Calculated properties

Within PBEsol, the V-Ni-Pd compound V2NiPd5 (I4/mmm) is found to have a unit cell volume of 218.4 Å³, a number of atoms in the cell of 16 and a volume per atom of 13.65 Å³. the cesium tungsten rhenium telluride CsW2ReTe3 (P21/m) was studied in r²SCAN+rVV10, where its unit cell volume equals 403.9 Å³ and its number of atoms in the cell equals 14. Within r²SCAN+rVV10, Fr3AuCl2 (Immm) is found to have a conventional cell volume (12 atoms) of 540.1 Å³. NaCl-type SrS was studied in PET-OMAD-S+D3(BJ) (machine-learned potential), where its unit cell volume equals 204.9 Å³ and its number of formula units Z equals 4. Within PET-OMAD-S (machine-learned potential), Mg4SSe3 (Pm-3m) is found to have a volume of the conventional unit cell (8 atoms) of 156.2 Å³. the tantalum copper sulfide Ta5CuS (F-43m) was studied in r2SCAN, where its cell volume V equals 1889 Å³ and its number of formula units Z equals 16. chalcopyrite CuInS2 was studied in PET-OMat-S (machine-learned potential), where its cell volume (Z = 4) equals 347.6 Å³. Within LDA, ordered Ba0.5Sr0.5O (P4/mmm) is found to have a unit cell volume of 73.48 Å³, a number of atoms in the cell of 4 and a volume per atom of 18.37 Å³.